Simulation summary

| crystal | space group | case | functional | remark | lattice thermal conductivity within one 100 nm grain (a) [W/(m K)] | lattice thermal conductivity within one 100 nm grain (b) [W/(m K)] | lattice thermal conductivity within one 100 nm grain (c) [W/(m K)] |
|---|---|---|---|---|---|---|---|
| Pd2BaO3 | I41/amd, #141 | at a temperature of 300 K | r²SCAN | - | 3.0 | 3.0 | 2.1 |
| niobium oxydiiodide (NbOI2) | C2, #5 | at a temperature of 600 K | r2SCAN+rVV10 | - | 0.58 | 7.8 | 3.8 |
| IrS4 | P21/c, #14 | at a temperature of 300 K | r2SCAN+rVV10 | metallic, and in good metals electrons carry most of the heat; the lattice part leaves out scattering by electrons, so may be too high | 3.0 | 8.1 | 11 |
| Mg5CaS6 | C2/m, #12 | at a temperature of 300 K | r²SCAN | - | 4.8 | 4.3 | 4.8 |
| neodymium lithium tetraphosphate (LiNdP4O12) | C2/c, #15 | at a temperature of 600 K | r²SCAN | - | 1.6 | 1.7 | 1.4 |
| ScPSe2S2 | P-1, #2 | at a temperature of 300 K | r2SCAN+rVV10 | - | 2.3 | 1.7 | 0.53 |
| Rb6O2Se | P31m | at 300 K | r2SCAN+rVV10 | - | 0.74 | 0.74 | 0.36 |
| ZnBeGe2As4 | I-4, #82 | at a temperature of 600 K | r²SCAN | - | 6.3 | 6.3 | 5.2 |